Simulation summary

| compound | symmetry | theory | volume of the conventional unit cell [Å³] | number of atoms in the cell |
|---|---|---|---|---|
| KPt3P | P4/nmm | r²SCAN | 180.7 | 10 |